Q: What does r2SCAN+rVV10 give for Ca₂Bi₂SiO₄(PO₄)₂ (P1)?
A: The first-step weight loss due to O₂ release is 1.9 %.